{"formula": "AgF (argentous fluoride)", "sg": "P6_3/mmc, hexagonal", "case": "-2.4% biaxial strain in the (0001) plane", "xc": "PBEsol", "lowest zone-center optical phonon frequency (negative if imaginary) [cm-1]": 48.83}
{"formula": "Zr2CO", "sg": "P4/mmm, tetragonal", "xc": "MACE-MPA-0 (machine-learned potential)", "lowest zone-center optical phonon frequency (negative if imaginary) [cm-1]": 148.5}
{"formula": "MoNiGa", "sg": "I4mm, tetragonal", "case": "on the lattice of TaNiGa", "xc": "r2SCAN", "lowest zone-center optical phonon frequency (negative if imaginary) [cm-1]": 141.4}
{"formula": "TiIrCoAl", "sg": "F-43m, cubic", "xc": "HSE06", "lowest zone-center optical phonon frequency (negative if imaginary) [cm-1]": 190.3}